{"compound": "monoclinic BaCoSe2O6", "space_group": "C2/c", "method": "r2SCAN+U", "electron effective mass along [100] [m0]": 4.6, "conduction-band effective mass along b [m0]": 6.5}
{"compound": "monoclinic MoNa2CsF6", "space_group": "P21/c", "method": "r2SCAN+U", "conduction-band effective mass along b [m0]": 0.55, "conduction-band effective mass at 7° from the normal to the (001) plane [m0]": 0.57, "m_e* (7° from [100]) [m0]": 0.61}
{"compound": "Na2InBS4", "space_group": "I-4", "method": "DFT-r2SCAN", "ab-plane effective electron mass [m0]": 0.38, "electron effective mass along c [m0]": 0.37}
{"compound": "monoclinic Rb2HF6B", "space_group": "Cm", "method": "DFT-r2SCAN", "m_e* at 2° from the (100) plane normal [m0]": 0.54, "electron effective mass perpendicular to that direction [m0]": 0.57}
{"compound": "CsNaFe2Br8", "space_group": "P-1", "method": "r2SCAN+U+rVV10", "m_e* (6° from [100]) [m0]": 37}
{"compound": "Sr4BiSbO", "space_group": "Cmcm", "method": "r2SCAN+rVV10", "electron effective mass along [100] [m0]": 0.19, "electron effective mass along c [m0]": 0.19, "conduction-band effective mass along b [m0]": 0.90}
{"compound": "triclinic C10H10N4O2S2", "space_group": "P-1", "method": "r2SCAN+rVV10", "m_e* at 19° from [111] [m0]": 4.0, "m_e* at 14° from [1−10] [m0]": 6.7, "m_e* at 14° from [11−1] [m0]": 16}
{"compound": "MgPa2O6", "space_group": "Pnnm", "method": "DFT-r2SCAN", "electron effective mass along [100] [m0]": 16, "electron effective mass along c [m0]": 35, "conduction-band effective mass along b [m0]": 40}
{"compound": "K2(O2)Cl2", "space_group": "P-3m1", "method": "r2SCAN+rVV10", "ab-plane effective electron mass [m0]": 19}
{"compound": "tetragonal ReCs3H8", "space_group": "I-42m", "method": "DFT-r2SCAN", "ab-plane effective electron mass [m0]": 0.89, "electron effective mass along c [m0]": 25}
{"compound": "orthorhombic Ag3Tb2RbTe5", "space_group": "Cmcm", "method": "r2SCAN+rVV10", "electron effective mass along [100] [m0]": 0.23, "electron effective mass along c [m0]": 1.2, "conduction-band effective mass along b [m0]": 1.4}
{"compound": "orthorhombic ZnSr2P2", "space_group": "Ibam", "method": "r2SCAN+rVV10", "conduction-band effective mass along b [m0]": 0.37, "electron effective mass along c [m0]": 0.85, "electron effective mass along [100] [m0]": 1.5}
{"compound": "rhombohedral CuLaPI", "space_group": "R-3m", "method": "r2SCAN+rVV10", "ab-plane effective electron mass [m0]": 0.69, "electron effective mass along c [m0]": 1.4}
{"compound": "tetragonal NiTlLiF6", "space_group": "P42nm", "method": "r2SCAN+U", "ab-plane effective electron mass [m0]": 0.69, "electron effective mass along c [m0]": 0.67}
{"compound": "monoclinic Pu2NBr3", "space_group": "C2/m", "method": "r2SCAN+rVV10", "conduction-band effective mass along b [m0]": 6.4}
{"compound": "orthorhombic AgOHF", "space_group": "P212121", "method": "DFT-r2SCAN", "conduction-band effective mass along b [m0]": 0.40, "electron effective mass along [100] [m0]": 1.0, "electron effective mass along c [m0]": 2.6}
{"compound": "monoclinic PdCuRbSe5", "space_group": "P21/m", "method": "DFT-r2SCAN", "m_e* (4° from [100]) [m0]": 0.89, "conduction-band effective mass along b [m0]": 1.4, "conduction-band effective mass at 4° from the normal to the (001) plane [m0]": 5.4}
{"compound": "monoclinic NaClO2", "space_group": "C2/c", "method": "DFT-r2SCAN", "m_e* (4° from [100]) [m0]": 0.83, "conduction-band effective mass along b [m0]": 1.0, "conduction-band effective mass at 4° from the normal to the (001) plane [m0]": 1.9}
{"compound": "monoclinic CaCsPS4", "space_group": "P21/m", "method": "r2SCAN+rVV10", "conduction-band effective mass along b [m0]": 0.52, "conduction-band effective mass at 16° from the normal to the (001) plane [m0]": 0.95, "m_e* (16° from [100]) [m0]": 1.5}
{"compound": "Sc3SbO7", "space_group": "C2221", "method": "DFT-r2SCAN", "electron effective mass along c [m0]": 1.2, "electron effective mass along [100] [m0]": 1.4, "conduction-band effective mass along b [m0]": 34}
{"compound": "triclinic Gd2ZnPo2O14S2", "space_group": "P-1", "method": "DFT-r2SCAN", "m_e* at 19° from [11−1] [m0]": 42}
{"compound": "trigonal PuInAcO6", "space_group": "P-31c", "method": "DFT-r2SCAN", "ab-plane effective electron mass [m0]": 17}
{"compound": "monoclinic FePO4", "space_group": "P21/c", "method": "r2SCAN+U", "conduction-band effective mass along b [m0]": 39, "conduction-band effective mass at 2° from the c axis [m0]": 47}
{"compound": "orthorhombic CoRb2Br4", "space_group": "Pnma", "method": "r2SCAN+U+rVV10", "electron effective mass along [100] [m0]": 14}
{"compound": "Co3S4", "space_group": "C2/m", "method": "DFT-r2SCAN", "conduction-band effective mass along b [m0]": 1.1, "conduction-band effective mass at 22° from the normal to the (001) plane [m0]": 1.2, "m_e* at 4° from [10−1] [m0]": 2.4}
{"compound": "monoclinic ZrNaRbS3", "space_group": "C2/c", "method": "r2SCAN+rVV10", "m_e* along [10−1] [m0]": 0.88, "m_e* at 3° from [101] [m0]": 2.9, "conduction-band effective mass along b [m0]": 4.3}
{"compound": "triclinic AgBiFe2O8", "space_group": "P1", "method": "r2SCAN+U", "m_e* at 16° from [101] [m0]": 2.7, "m_e* at 21° from the (100) plane normal [m0]": 13, "electron effective mass at 5° from the normal to the ac plane [m0]": 17}
{"compound": "orthorhombic KCs3S4", "space_group": "Immm", "method": "r2SCAN+rVV10", "conduction-band effective mass along b [m0]": 0.29, "electron effective mass along [100] [m0]": 1.2}
{"compound": "rhombohedral ScNi2BiO6", "space_group": "R3", "method": "r2SCAN+U", "ab-plane effective electron mass [m0]": 0.54, "electron effective mass along c [m0]": 0.65}
{"compound": "Ba3Sb4O", "space_group": "P21/c", "method": "r2SCAN+rVV10", "conduction-band effective mass along b [m0]": 0.50, "m_e* at 20° from the (100) plane normal [m0]": 0.64, "conduction-band effective mass at 20° from the c axis [m0]": 1.2}
{"compound": "tetragonal Fe2Sr2OSe2F2", "space_group": "I4/mmm", "method": "DFT-r2SCAN", "ab-plane effective electron mass [m0]": 14}
{"compound": "FrMnHP3O10", "space_group": "C2", "method": "r2SCAN+U", "electron effective mass along [100] [m0]": 0.58, "conduction-band effective mass along b [m0]": 0.58}